Calculated properties

PBEsol + spin-orbit coupling run on W5Nb (Cmmm, #65) finished: electron–phonon mass-enhancement parameter λ = 0.21, proportion of the total e-ph coupling strength λ carried by the three lowest-lying branches = 18 %, Tc = 0.00 K, anisotropic Tc = 0.00 K, electronic heat capacity coefficient renormalised by electron-phonon coupling = 6.7 mJ/(K² mol of formula units), spin-summed density of states at the Fermi energy = 0.39 per eV per atom
DFT (r2SCAN) run on Sn2Ag5Mg2 (Amm2, #38) finished: spectral width of the hyperbolic regime = 0.00 eV, average imaginary part of the interband relative permittivity (800–2500 nm) = 44
DFT (r2SCAN) run on AlIn2NSb2 (P3m1, #156), external pressure of 2 GPa finished: ρ0λ along c = 85.06 10⁻¹⁶ Ω m²
DFT (r2SCAN) run on SnTiHfC (P63mc, #186) finished: Fermi-level DOS including spin-orbit effects = 0.41 per eV per atom
DFT (r2SCAN) run on Mo3W6Nb2 (C2/m, #12) finished: DOS at the Fermi level = 0.45 per eV per atom
r2SCAN+U run on AgNiO4 (P-1, #2) finished: B0 = 130 GPa
DFT (r2SCAN) run on Zn7MgSe8 (F-43m, #216) finished: average electron effective mass = 0.14 m_0
DFT (r2SCAN) run on Ti4CrBi2 (I4/mcm) finished: titanium 3d occupation number per atom = 2.9, mean energy of the filled titanium 3d states measured from the Fermi level = -1.49 eV, chromium 3d occupation number per atom = 5.2, mean energy of the filled chromium 3d states measured from the Fermi level = -1.85 eV, bismuth 6s occupation number per atom = 1.7, mean energy of the filled bismuth 6s states measured from the Fermi level = -11.15 eV